Calculated properties

When mobile electrons in B2 lead sulphide is calculated with r2SCAN with spin–orbit coupling (remark: The undoped crystal's own electrons and holes change the coefficient by 10 μV/K or more up to 10²¹ per cm³ at 300 K, up to 10²¹ at 600 K and up to 10²¹ at 900 K, and the second set's often at heavier doping and lower temperature too. Those values, of which some even have their sign reversed, hang on the overlap, and on giving electrons and holes the same relaxation time. r2SCAN can close a real gap. HSE06 gives these bands no gap), the thermoelectric power at 600 K and a carrier density of 1e+18 cm⁻³ is 70 μV K⁻¹, the thermoelectric power at 600 K and a carrier density of 1e+19 cm⁻³ is 70 μV K⁻¹, the thermoelectric power at 600 K and a carrier density of 1e+20 cm⁻³ is 68 μV K⁻¹ and the thermoelectric power at 600 K and a carrier density of 1e+21 cm⁻³ is 24 μV K⁻¹.
When RbLiCd2Cl6 (#15) is calculated with r2SCAN+rVV10, the formation energy is -1.7 eV/atom.
We ran BLYP on magnesium thioindate (MgIn2S4) (#111) and found that its formation energy is -0.9 eV/atom.
We ran r2SCAN on ScNiPdAl (#216) and found that its volume-normalised absorption cross-section of a small spherical particle in water over 400–700 nm is 23 μm²/μm³ and its volume-normalised absorption cross-section of a small spherical particle in water over 700–1350 nm is 6.1 μm²/μm³.
When Li3LaP2 (#164) is calculated with r2SCAN shifted to the HSE06 gap, the static refractive index n(0) is 3.15, the high-frequency relative permittivity is 9.90, the 589 nm refractive index is 3.61, the optical birefringence (λ → ∞) is 0.016, the birefringence at 589 nm is 0.141 and the photon energy at which the direct absorption coefficient reaches 1 μm⁻¹ is 1.46 eV.
When La3AuZn2 (#123) is calculated with r2SCAN, the formation energy is -0.5 eV/atom.
When ordered Sr0.5Ca0.5 (#123) is calculated with r2SCAN, the average Bader volume per Sr atom is 35.4 Å^3 and the average Bader volume per Ca atom is 63.9 Å^3.
We ran r2SCAN+rVV10 on amorphous aluminum silicon oxynitride (Al0.88Si0.12O1.213N0.231) (remark: a learned potential made the glass) and found that its ρ is 3.048 g/cm³, its Young's modulus E is 164.636 GPa, its average cation CN is 4.392, its bond length (mean) is 1.805 Å and its formation energy per atom is -2.837 eV/atom.
We ran r2SCAN+rVV10 shifted to the HSE06 gap on SrCaCe2As4 (P2/m) and found that its calculated onset–gap separation (E_onset − E_gap) is 0.13 eV, its photon energy at which the direct absorption coefficient reaches 10 μm⁻¹ is 1.40 eV, its direct absorption coefficient at 589 nm is 52 per μm and its limiting efficiency of a 0.5-micrometre-thick solar cell based on the direct absorption spectrum is 28.9 %.
When YAlN2 (#156) (+3% uniaxial strain parallel to [1-100]) is calculated with DD-RSH-CAM, the calculated direct band gap is 3.617 eV.
When LiIn(CN2)2 (Pbcn) is calculated with r2SCAN, the n(N 2p) per atom summed over filled states is 4.0 and the N 2p-band center vs. VBM (occupied states) is -3.41 eV.
When LaAg4Al2 (#139) is calculated with r2SCAN, the unscreened free-electron (Drude) plasma energy is 4.68 eV, the unscreened plasma energy (minimum over polarisation directions) is 4.55 eV, the ħω of the lowest plasmon is 11.33 eV, the −ε1/ε2 at 633 nm is 0.07, the absorptance averaged over the solar spectrum in the opaque limit is 39 % and the visible light transmittance of a 10 nm film is 20 %.